Simulation summary

FeNi9Ga2 [P4/mmm]
functional: DFT-r2SCAN
heat of formation: -0.23 eV/atom

NaLi6CaCo10Al12 [No. 99]
functional: DFT-r2SCAN
density ρ: 3.59 g/cm^3
energy above the convex hull of competing phases: 51 meV/atom
cohesive energy: 3.78 eV/atom
DOS at the Fermi level: 0.32 per eV per atom